Al3Ga2Sc3N8 (Pm) by r2SCAN => unit cell volume (16 atoms) 192.7 Å³
Ru2PO5 (I41/amd) by SCAN+rVV10 => unit cell volume (Z = 4) 362.5 Å³
PuAgCaCl6 (P-31c) by r²SCAN+rVV10 => volume of the conventional unit cell 486.7 Å³, number of atoms in the cell 18
SiCO4 (C2221) by PET-OMAD-S (machine-learned potential) => conventional cell volume 243.3 Å³, number of formula units Z 4